{"compound": "Nb₂VMo₈", "space_group": "P1", "method": "r2SCAN meta-GGA", "elastic stiffness constant C44 [GPa]": 104, "elastic stiffness constant C55 [GPa]": 126, "elastic stiffness constant C66 [GPa]": 128, "elastic stiffness constant C14 [GPa]": 0.4, "elastic stiffness constant C15 [GPa]": -1.4, "elastic stiffness constant C16 [GPa]": 0.3}
{"compound": "LaPdBi", "space_group": "F4̄3m", "method": "r²SCAN+rVV10 and r²SCAN", "dominant Raman mode frequency [cm-1]": 103, "percent area of the most intense Raman band": 98, "Raman efficiency dS/dΩ of the most intense line [×10⁻⁹ per cm per sr]": 56000, "Raman efficiency (total) [×10⁻⁹ per cm per sr]": 57000, "mean optical dielectric constant": 19.02}
{"compound": "HgP₂", "space_group": "Pna2₁", "method": "SevenNet-l3i5 (machine-learned potential)", "ΔHf [eV per atom]": 0.00}
{"compound": "In₃Ga₅Sb₈", "space_group": "P3m1", "method": "HSE06 hybrid DFT", "calculated band-gap energy [eV]": 0.18}
{"compound": "CuV4O10", "space_group": "C2/m", "system": "double counting: following, bands: pbesol, kelvin: 600", "method": "PBEsol+DMFT at 600 K, paramagnetic", "DMFT gap in the paramagnetic phase [eV]": 0.0, "DFT+DMFT mass enhancement factor": 1.55, "DMFT-calculated electronic heat capacity coefficient per f.u. [mJ/(mol K²)]": 26.3, "largest persistent on-site moment along one axis in the paramagnetic DMFT solution [μ_B]": 0.44, "largest DMFT instantaneous on-site magnetic moment (z component) [μ_B]": 1.54}
{"compound": "BeCd₃S₂Se₂", "space_group": "R3m", "method": "DFT (PBEsol)", "calculated band-gap energy [eV]": 0.81}
{"compound": "Ti₃PdO", "space_group": "I4/mcm", "method": "r2SCAN meta-GGA", "magnetisation μ0M [T]": 0.23, "spin polarization P at the Fermi energy [%]": 19}
{"compound": "monoclinic Ni₃Se₄", "method": "r2SCAN meta-GGA", "elastic stiffness constant C46 [GPa]": -6.1}
{"compound": "Ir₅Al₄Ge", "space_group": "P4/mmm", "system": "under uniaxial strain of +2% in the [110] direction, other dimensions fixed", "method": "r2SCAN meta-GGA", "remark": "doubtful", "density of states within about 0.2 eV of the Fermi energy [states/eV per atom]": 0.309}
{"compound": "LaYMgZn", "space_group": "F4̄3m", "method": "r2SCAN meta-GGA", "electron occupation of the 3d subshell per zinc atom": 10, "Zn 3d-band center vs. EF (occupied states) [eV]": -6.93}
{"compound": "orthorhombic PtSi(100)/cubic GaP(110)", "method": "r²SCAN+rVV10", "remark": "this method failed a lab check: work of separation", "work of separation per unit area [J/m^2]": 1.38}
{"compound": "InAl₄BAs₆", "space_group": "P3m1", "method": "r2SCAN meta-GGA", "calculated energy gap between occupied and unoccupied states [eV]": 0.000}
{"compound": "HgCdS₂", "space_group": "Pna2₁", "method": "phonons at Γ and the response to a field (r²SCAN)", "AMSET input static dielectric constant ε0": 13.8, "effective energy of the polar optical phonons [meV]": 26}
{"compound": "CaCe₂RhPt₂Pb₃", "space_group": "Amm2", "method": "r2SCAN meta-GGA", "minimum Rh–Pb interatomic distance [angstrom]": 2.83, "minimum Pt–Pb interatomic distance [angstrom]": 2.94, "minimum Ce–Pt interatomic distance [angstrom]": 3.04, "minimum Ca–Pt interatomic distance [angstrom]": 3.18}
{"compound": "4H-SiC", "space_group": "P63mc", "system": "Be on Si's site, site 2b at 1/3 2/3 0.25", "measured": "SiC (6H, P63mc): defect level above the valence band 420 meV (for Be, 300 to 1000 K, acceptor, Hall data), defect level above the valence band 0.6 eV (for Be, acceptor, second level, thermal ionisation); SiC (phase not stated): defect level above the valence band 0.42 eV (for Be, acceptor, simplified-model analysis, Hall measurements), defect level above the valence band 0.42 eV (for Be, Hall mobility, acceptor, one of two levels of double acceptor, simplified analysis, Hall measurements)", "method": "DD-RSH-CAM", "E(0/1-) - E_VBM [eV]": 0.60, "E_CBM - E(0/1-) [eV]": 2.76, "E(1-/2-) - E_VBM [eV]": 1.36, "E_CBM - E(1-/2-) [eV]": 2.00}
{"compound": "cubic Yb(100)/cubic CaS(100)", "method": "r²SCAN+rVV10", "shortest nearest-neighbor distance across the interface [angstrom]": 2.96, "potential step due to the interface dipole [eV]": 0.418}
{"compound": "SrCaAu₄Zn₂", "space_group": "R3̄m", "method": "r2SCAN meta-GGA", "real part ε1 of the complex permittivity for 633 nm light": -12, "imaginary dielectric function ε2(633 nm)": 9.2}
{"compound": "La₄InGa₃", "space_group": "R3̄m", "method": "r2SCAN meta-GGA", "La 5d projected DOS at the Fermi level (states/eV per La atom)": 0.57, "La 4f projected DOS at the Fermi level (states/eV per La atom)": 0.067, "In 5s projected DOS at the Fermi level (states/eV per In atom)": 0.035, "In 5p projected DOS at the Fermi level (states/eV per In atom)": 0.19, "Ga 4s projected DOS at the Fermi level (states/eV per Ga atom)": 0.030, "Ga 4p projected DOS at the Fermi level (states/eV per Ga atom)": 0.27}
{"compound": "K₂BaPtO₄", "space_group": "I4̄m2", "method": "OFR2", "cell volume per atom [A^3/atom]": 17.0}
{"compound": "Ti₃MoIr₂(100) surface", "space_group": "Cmmm", "system": "t_film = 8.7 Å", "method": "SG4", "workfunction [eV]": 4.54}
{"compound": "La₃AlO₆", "space_group": "Cmc2₁", "system": "Cl_O, site 4a: 0 0.45 0.69", "method": "HSE06 hybrid DFT", "remark": "further charges may be stable", "E(1+/1-) - E_VBM [eV]": 4.98, "E_CBM - E(1+/1-) [eV]": 0.82}
{"compound": "MgLu₂SnO₆", "space_group": "R3̄", "method": "DFT-LDA", "G_VRH [GPa]": 68.87, "polycrystalline Young's modulus (Hill) [GPa]": 175.1, "elastic stiffness c11 [GPa]": 262.7, "elastic stiffness c12 [GPa]": 116.2, "elastic stiffness c13 [GPa]": 64.57}
{"compound": "PbMoP₂O₈", "space_group": "C2/c", "method": "r²SCAN+U", "E_hull [meV atom⁻¹]": 0.0, "crystal density [g/cm^3]": 5.03, "energy of formation including the spin-orbit interaction [eV per atom]": -2.254}
{"compound": "BaAl(BO3)F2", "space_group": "P63/m", "method": "r2SCAN meta-GGA", "Frohlich constant for electrons": 3.19, "Eb (electron polaron) [meV]": 164, "electron polaron mass [m_e]": 0.90, "hole Fröhlich coupling constant": 12.9, "mean longitudinal optical phonon energy [meV]": 49}